Simulation summary

SrZnMn(PO4)2 [P-1] was studied in Boltzmann equation in r2SCAN+U, where its wave-like tunneling fraction of the lattice thermal conductivity at 300 K from the Boltzmann transport equation with r2SCAN+U equals 17.00 % and its average phonon linewidth-to-frequency ratio at 300 K from the Boltzmann transport equation with r2SCAN+U equals 3.00 %.